{"formula": "HgO₃V", "sg": "P1̄, triclinic", "xc": "r2SCAN+rVV10", "remark": "without LO-TO splitting", "ω_max(Γ) [cm⁻¹]": 995}
{"formula": "Ho₂Rb₃Se₆Y", "sg": "C2/m, monoclinic", "xc": "r2SCAN+rVV10", "remark": "4f levels left out", "E_hull [meV/atom]": 0.0, "ρ_calc [g/cm^3]": 5.33}